Simulation summary

crystal, symmetry, system, functional, result
As1 Co1 S1, #31, N replacing S, HSE06, transition level ε(-1/0) measured from the VBM 0.01 eV; transition level ε(-1/0) measured down from the CBM 0.80 eV
Sc3Ti3P2As3Sb, Cm, on the lattice of Y3Sc3P2As3Sb, PBEsol, "nearest-neighbor distance averaged over all atoms 2.651 Å; ⟨dNN⟩ (Ti site, 6-fold coordination) 2.785 Å"
C₁₄H₁₈Cl₄MoN₂, #12, -, r2SCAN+rVV10, energy above the ground-state hull 139 meV/atom; energy of cohesion 4.63 eV atom⁻¹; ρ_calc 1.84 g/cc
Ir5 La2 Rh2, #166, -, r2SCAN, L* value 85; CIELAB red-green coordinate a* -1; b* coordinate in CIELAB colour space 4; C* value in CIELAB color space 5
FrAuO2, Cmcm, -, r2SCAN+rVV10, energy above the ground-state hull 0.0 meV/atom; ρ_calc 7.52 g/cc; E_form (SOC) -0.893 eV atom⁻¹
Cr1 Nb5, #65, "(010)-plane biaxial strain: -3.6%, cell clamped out of plane", SevenNet-l3i5 (machine-learned potential), wavenumber of the lowest-lying optical phonon at the Brillouin zone centre (negative if imaginary) 103.1 cm⁻¹
Ag1 Au2 Sn1, #225, -, r2SCAN, unscreened Drude ħω_p 5.97 eV; lowest plasmon frequency 10.90 eV; Q_LSP (−ε′/ε″) at 633 nm 0.37; solar energy absorption of an opaque layer 29 %; daylight transmittance of a 10 nm film 12 %; mean imaginary dielectric constant ε₂ due to interband transitions at wavelengths of 800 to 2500 nm 38
C1 Si7, #25, -2.4% uniaxial deformation along [100], r2SCAN, strain energy per atom 5.431 meV/atom; uniaxial stress (tension positive) -4.246 GPa